Computed values

AgCoSiO4 (C2221)
functional: PBE+U
conventional cell volume: 413.6 Å³
number of atoms in the cell: 28
volume per atom: 14.77 Å³

zircon-type YAsO4
functional: r2SCAN+D3
conventional cell volume: 312.0 Å³
number of atoms in the cell: 24
volume per atom: 13.00 Å³

Mg3BeZn2S6 (Cm)
functional: PET-OMAD-S (machine-learned potential)
conventional cell volume (Z = 2): 477.3 Å³

HfFeIr2 (P4/mmm)
functional: r2SCAN meta-GGA
remark: doubtful: it relaxed to a cell whose proportions differ from the given one's by over 8%
conventional cell volume (Z = 1): 61.05 Å³
volume per atom: 15.26 Å³

L12 TiIr3 (Pm-3m)
functional: DFT (PBEsol)
conventional cell volume: 56.38 Å³
number of formula units Z: 1

LiInTe2 (I-42d)
functional: HSE06+D3
conventional cell volume (Z = 4): 492.8 Å³
volume per atom: 30.80 Å³

CdHg3Se4 (P-43m)
functional: Stillinger-Weber (force field)
conventional cell volume: 224.3 Å³
number of formula units Z: 1

TiGeMoO6 (Pc)
functional: r2SCAN+U
conventional cell volume: 187.2 Å³
number of atoms in the cell: 18

Ti5ZnSb2 (I4/mcm)
functional: r2SCAN meta-GGA
conventional cell volume (32 atoms): 562.2 Å³

SrAt2 (P-3m1)
functional: HSE06+D3
conventional cell volume (3 atoms): 150.0 Å³
volume per atom: 50.00 Å³

Ba5Au6P6 (P-31m)
functional: r2SCAN meta-GGA
conventional cell volume (Z = 1): 455.4 Å³
volume per atom: 26.79 Å³

BaZrB2S6 (R-3)
functional: r2SCAN+rVV10
conventional cell volume (hexagonal axes, Z = 3): 715.8 Å³

Sc3Fe2Si3 (Cmcm)
functional: r2SCAN meta-GGA
conventional cell volume: 512.3 Å³
number of atoms in the cell: 32
volume per atom: 16.01 Å³

HfSi4C5 (P3m1)
functional: GFN1-xTB (tight binding)
conventional cell volume: 122.7 Å³
number of atoms in the cell: 10
volume per atom: 12.27 Å³

La5CoAg (C2/c)
functional: r2SCAN meta-GGA
conventional cell volume: 852.6 Å³
number of formula units Z: 4

K2TlYF6 (R3)
functional: r2SCAN meta-GGA
conventional cell volume (hexagonal axes, Z = 3): 604.8 Å³
volume per atom: 20.16 Å³

ScSn2BiO6 (P4/mmm)
functional: MACE-MPA-0 (machine-learned potential)
conventional cell volume (Z = 1): 147.1 Å³

SrNb2O5 (P2/m)
functional: r2SCAN meta-GGA
conventional cell volume: 848.6 Å³
number of formula units Z: 8

GeSiO4 (P2/c)
functional: DFT (PBE)
conventional cell volume: 104.9 Å³
number of atoms in the cell: 12

NbMo2 (Fmmm)
functional: DFT (PBEsol)
conventional cell volume: 191.6 Å³
number of formula units Z: 4
volume per atom: 15.97 Å³

Nb2WCrN2 (P4mm)
functional: PET-OMat-S (machine-learned potential)
conventional cell volume (6 atoms): 72.28 Å³

BaSr3Co4O12 (P-1)
functional: r2SCAN+U
conventional cell volume: 234.2 Å³
number of formula units Z: 1
volume per atom: 11.71 Å³

Cs2CdMnCl6 (Fm-3m)
functional: r2SCAN+U+rVV10
conventional cell volume (Z = 4): 1093 Å³
volume per atom: 27.33 Å³

antifluorite Li2S
functional: DFT-LDA
conventional cell volume (Z = 4): 173.1 Å³

wurtzite InN (P63mc)
functional: DFT-LDA
conventional cell volume: 61.26 Å³
number of formula units Z: 2

BaB2HfO6 (R-3)
functional: r2SCAN meta-GGA
conventional cell volume (hexagonal axes): 390.5 Å³
number of formula units Z: 3

MnPb (P213)
functional: HISS
conventional cell volume (Z = 4): 194.0 Å³

CuRhPt4Al6 (I4/mmm)
functional: r2SCAN meta-GGA
conventional cell volume (Z = 2): 340.6 Å³
volume per atom: 14.19 Å³

PbCd5Te6 (R3)
functional: PBEsol+D3(BJ)
conventional cell volume (hexagonal axes, 36 atoms): 1254 Å³

LaRhAl4 (Cmcm)
functional: r2SCAN meta-GGA
conventional cell volume (Z = 4): 464.2 Å³

MnAs (Pnma)
functional: DFT (PBEsol)
conventional cell volume (8 atoms): 108.4 Å³

LuSb2O4Cl (P4/mmm)
functional: BLYP+U
conventional cell volume (Z = 1): 134.1 Å³